Calculated properties

Ba4Se6Zr [R-3c]; r2SCAN + spin-orbit coupling; band gap E_g including spin-orbit coupling (r2SCAN): 1.70 eV
NpO6SrY [P-31c]; r2SCAN + spin-orbit coupling; band gap E_g including spin-orbit coupling (r2SCAN): 1.20 eV
Br6Sr2Zn [P21/c]; r2SCAN + spin-orbit coupling; band gap E_g including spin-orbit coupling (r2SCAN): 4.17 eV
SbO2F [C2/c]; r2SCAN + spin-orbit coupling; band gap E_g including spin-orbit coupling (r2SCAN): 2.25 eV